Computed values

Task: estimate the DFT (r2SCAN) result for Cu3Au-type PtNi3.
Answer: energy of the cheapest swap of two unlike atoms 0.29 eV

Q: What does r²SCAN+rVV10 shifted to the HSE06 gap give for C13H12CuN2O8 (P-1, #2)?
A: The onset of direct absorption at 1 per μm is 3.86 eV, the computed onset above band gap is 0.01 eV, the onset of direct absorption at 10 per μm is 4.78 eV, the direct absorption at 589 nm is 0.00 per μm and the efficiency of an ideal solar cell 0.5 μm thick by direct absorption is 0.0 %.

Q: What does DFT (PBEsol) give for B2 FeCo (+1.6% [001] uniaxial strain, lateral dimensions fixed)?
A: The density of states within about 0.2 eV of the Fermi level is 0.820 states/eV per atom, the mean Fermi velocity is 3.622 10⁵ m/s, the spin polarisation near the Fermi level is -61.85 %, the largest spin moment on one atom is 2.735 μB, the magnetocrystalline anisotropy (positive for an easy axis) is 0.019 meV/atom and the magnetocrystalline anisotropy per volume (positive for an easy axis) is 0.269 MJ/m³.
Experiment gives unstrained Fe0.5Co0.5 (alloy) a magnetic anisotropy constant of -0.0068 MJ/m³ (293 K, K1). Experiment gives unstrained FeCo (Pm-3m) an ordered moment of 2.9 μB (for Fe, ordered alloy, neutron diffraction and magnetometer).

Task: estimate the DFT-LDA result for Cu3Ni7(100) surface (C2/m, #12) (12.3 Å thick film).
Answer: computed band gap 0.00 eV

Q: What does r²SCAN+rVV10 give for MgYNaCl6 (P-31c, #163)?
A: The hole mass (in the ab plane) is 14 m_e and the hole mass (along c) is 1.1 m_e.

Task: estimate the PET-MAD-S 1.6+D3(BJ) (machine-learned potential) result for InSbSTe2 (C2/m, #12).
Answer: formation energy -0.41 eV/atom

Task: estimate the DFT (r2SCAN) result for Pd3Zr3Mg2 (P6_3/mcm, #193).
Answer: states at the Fermi level per eV per atom of its element (Zr 4d) 1.77 and states at the Fermi level per eV per atom of its element (Pd 4d) 0.26

Task: estimate the r²SCAN+U result for dilithium tetrachlorocuprate(II) (C2/m, #12).
Answer: largest spin moment within a sphere 0.60 μB

Q: What does DFT (r2SCAN) give for LaCO(010) surface (C2/m, #12) (5.9 Å thick film)?
A: The mean distance to the nearest neighbour is 1.947 Å, the distance between the film's outermost nuclei is 4.112 Å and the shortest distance between two atoms is 1.254 Å.

Task: estimate the hybrid DFT (HSE06) result for Rb2Mn2C12O12·2H2O (P21/c).
Answer: computed band gap 3.39 eV

Task: estimate the DFT (r2SCAN) result for ZnCa2 (I4/mcm, #140).
Answer: shear modulus 13.6 GPa, Young's modulus 35.1 GPa, Poisson ratio 0.29, density 2.60 g/cm³, hydrostatic bulk modulus 27.9 GPa and universal anisotropy index 0.12

Task: estimate the DFT (r2SCAN) result for MnCu2SbS4 (I-42m, #121) (remark: metallic, and in good metals electrons carry most of the heat).
Answer: bulk over shear modulus 10.8, longitudinal sound speed 4.15 km/s, transverse sound speed 1.19 km/s, mean sound speed 1.36 km/s, Debye temperature 147 K and minimum lattice thermal conductivity 0.48 W/(m K)